r2SCAN+rVV10 gives bilayer Pb2Bi2S5 (remark: this method failed a lab check: work of separation) an ideal work of separation of 0.283 J/m².